DFT results

crystal	space group	theory	EFG V_zz (Sc) [×10²¹ V/m²]	EFG asymmetry parameter η at the Sc site	size of the Sc NMR quadrupolar coupling C_Q [MHz]	highest pure quadrupole resonance frequency of scandium [MHz]	EFG V_zz (As) [×10²¹ V/m²]	EFG asymmetry parameter η at the As site
Sc2AsSe	P63/mmc	r2SCAN meta-GGA	-0.52	0.00	2.78	0.595	1.58	0.00